First-principles data

## BeTe(110) [F-43m]/Bi₂MoO₆(100) [Pca2₁] heterointerface
r2SCAN+rVV10 with HSE06 band edges results
valence band discontinuity ΔEv (positive if higher in BeTe): 2.91 eV
conduction band discontinuity ΔEc (positive if higher in BeTe): 2.25 eV

## KHoS₂(10-14) [R-3m]/CdZnTe₂(112) [P-4m2] [zincblende (110)] heterointerface
r2SCAN+rVV10 with HSE06 band edges results
remark: 4f levels left out
valence band discontinuity ΔEv (positive if higher in KHoS₂): -1.19 eV
conduction band discontinuity ΔEc (positive if higher in KHoS₂): 0.46 eV